Simulation summary

Al₅Cu (P-3m1)
functional: PET-OMat-S (machine-learned potential)
unit cell volume: 92.73 Å³
number of atoms in the cell: 6
volume per atom: 15.45 Å³

Zn4S2SeTe (Fmm2)
functional: HSE
unit cell volume: 730.9 Å³
number of atoms in the cell: 32

SnTaSe₂ (P-6m2)
functional: HSE
unit cell volume: 93.59 Å³
number of formula units Z: 1

Sn₂Cu₃Ag₃ (Pm)
functional: SevenNet-0 (machine-learned potential)
remark: doubtful: it relaxed to a cell whose proportions differ from the given one's by over 8%
unit cell volume (8 atoms): 137.1 Å³

LaInAl3 (I4mm)
functional: r²SCAN
unit cell volume: 226.9 Å³
number of formula units Z: 2

fcc La (Fm-3m)
functional: PET-OMAD-S (machine-learned potential)
unit cell volume (4 atoms): 135.0 Å³
volume per atom: 33.76 Å³

Y₂CBi (P6₃/mmc)
functional: r²SCAN
unit cell volume: 182.4 Å³
number of atoms in the cell: 8

ordered Sn₀.₁₈₇₅Ge₀.₅₆₂₅Si₀.₂₅ (P3m1)
functional: GGA-PBEsol
unit cell volume: 385.6 Å³
number of atoms in the cell: 16
volume per atom: 24.10 Å³